* Y5Ge6 in Cmmm, (151) surface: DFT (r2SCAN) work function 3.7 eV
* amorphous Si92O8 at 2.261 g/cm³: r2SCAN+rVV10 (remark: a learned potential made the glass) pressure -0.9 GPa
* Pb2CuO2Cl2 in I4/mmm: r2SCAN+rVV10 energy above hull 37 meV/atom, cohesive energy 3.89 eV/atom, density 7.70 g/cm³, formation energy with spin-orbit coupling -1.130 eV/atom
* SnPbGe3Si3 in Pm, -0.8% biaxial strain in the (001) plane: SevenNet-0 (machine-learned potential) lowest optical phonon at the zone centre (negative if imaginary) 37.85 cm⁻¹